First-principles data

Compound; Space group; System; Theory; Remark; Result
PbSrTi2O6; Pmm2; on the lattice of PbSrHf2O6; PBE; doubtful; electron effective mass m* 0.98 m0
PdAu; R-3m; -; r²SCAN; -; smallest principal value of the phonon-limited resistivity tensor at 300 K 3.40 micro-ohm cm